1. tetragonal ordered Mg₁.₅Hg₀.₅Pt (P4/mmm): DFT (r2SCAN) ΔHf -0.68 eV/atom
2. hexagonal Zr₅Sb₃S (P6₃/mcm): DFT (r2SCAN) ΔHf -1.06 eV/atom
3. rhombohedral Zn₃Sr₃Ba (R3̄m): DFT (r2SCAN) ΔHf -0.11 eV/atom
4. monoclinic RuMg₂La₃O₉ (P2₁/c): DFT (r2SCAN) ΔHf -2.99 eV/atom